Simulation summary

## InSc3N2As2 (space group P3m1)
r2SCAN+SOC results
volume of the conventional unit cell: 164.2 Å³
number of atoms in the cell: 8
volume per atom: 20.52 Å³

## SrAg3AlGa (space group P6_3/mmc)
HSE06 results
unit cell volume: 253.4 Å³
number of atoms in the cell: 12

## BaRhSbO6 (space group P312)
SevenNet-0+D3(BJ) (machine-learned potential) results
cell volume: 140.6 Å³
number of formula units Z: 1

## Ga4Sb3As (space group I-42m)
r2SCANh results
cell volume V: 431.7 Å³
number of atoms in the cell: 16

## Sn4C3Ge (space group P-43m)
MACE-MPA-0 (machine-learned potential) results
unit cell volume (8 atoms): 153.5 Å³

## scheelite-type hafnium orthosilicate (space group I4_1/a)
r²SCAN results
volume of the unit cell (Z = 4): 232.3 Å³

## Os4Be2Si3 (space group Amm2)
r²SCAN results
volume of the conventional unit cell (Z = 4): 424.1 Å³

## Sb2CS (space group R3m)
PBE results
unit cell volume (hexagonal axes, Z = 3): 251.4 Å³

## CuNi3O4 (space group P4/mmm)
r²SCAN results
unit-cell volume (Z = 1): 72.72 Å³
volume per atom: 9.090 Å³

## Tl2Ga2STe3 (space group P3m1)
r2SCAN+D3(BJ) results
unit cell volume (8 atoms): 251.5 Å³

## La3WO6(BO3) (space group P6_3)
r²SCAN results
unit cell volume (28 atoms): 380.0 Å³

## Ca3Mg7Rh4 (space group C2/m)
r²SCAN results
conventional cell volume (Z = 2): 583.5 Å³

## W3TaSi5 (space group Cm)
r²SCAN results
unit cell volume: 260.2 Å³
number of formula units Z: 2

## La7BiS5 (space group Cmcm)
r2SCAN+rVV10 results
cell volume V (Z = 4): 1444 Å³

## Au3Ag2 (space group P4/m)
r²SCAN results
conventional cell volume: 173.8 Å³
number of atoms in the cell: 10

## Ti3Au2Ga (space group P4/mmm)
PET-OMAD-S (machine-learned potential) results
volume of the conventional unit cell: 94.84 Å³
number of atoms in the cell: 6